First-principles data

* γ-CuMoO4 (space group #2), T = 600 K: DFT (r2SCAN) lattice thermal conductivity κL of an individual 100 nm crystallite along the a axis 1.9 W/(m·K), single-grain lattice thermal conductivity κl (b axis, 100 nm grain) 1.1 W/(m·K), single-grain lattice thermal conductivity κl (c axis, 100 nm grain) 1.3 W/(m·K)
* ordered Mg0.25Cd0.5Zn0.25Se (space group #160): DFT (PBEsol) direction-averaged hole mass mh (harmonic mean) 0.252 mₑ, Hill-averaged shear modulus GH 17.02 GPa, E_Hill 46.11 GPa, stiffness matrix element C11 78.82 GPa, stiffness matrix element C12 39.77 GPa
* In3Al2As3Sb2 (space group R3m), +3% biaxial strain in the (10-10) plane, other dimensions held: DFT (PBEsol) min. optical phonon freq. at Γ (imag. as negative) 30.19 1/cm
* Mo2NiGa (space group F-43m), on the lattice of Fe2NiGa: DFT (r2SCAN) (remark: without LO-TO splitting) top zone-centre optical mode 318 1/cm
* Sc6Ir5Zn (space group Immm): DFT (r2SCAN) bare Drude plasma energy 3.44 eV, unscreened plasma energy (minimum over polarisation directions) 3.20 eV, lowest plasmon frequency 13.08 eV, plasmonic quality factor −ε1/ε2 at 633 nm 0.66, solar absorptance of an opaque sample 39 %, luminous transmittance T_lum for a 10 nm thin film 42 %
* BaScAl (space group #129), lattice fixed to that of BaScSn: DFT (r2SCAN) electronic density of states near the Fermi level (within about 0.2 eV) 0.454 states/eV per atom
* Li2FeGeO4 (space group #31): r2SCAN+U shifted to the HSE06 gap refractive index extrapolated to infinite wavelength 1.77, electronic contribution to the dielectric constant 3.15, RI at 589 nm 1.81, double refraction at long wavelengths 0.011, birefringence Δn at 589 nm 0.012, Abbe number (νd) 33
* zinc-blende InP, substitutional carbon impurity at the phosphorus site next to a substitutional zinc impurity at the indium site: DFT (r2SCAN) (-/2-) charge transition level above the VBM 0.17 eV